Calculated properties

Within r2SCAN, cubic ZrO2 is found to have a conventional cell volume of 131.9 Å³ and a number of atoms in the cell of 12.